Simulation summary

With r²SCAN+DMFT at 600 K with a fixed double counting, we obtain for Co5CdIn10 [Pm] (remark: with mostly assumed scattering) a paramagnetic-state electron thermal conductivity at 600 K from dynamical mean-field theory of 8.8 W/m-K.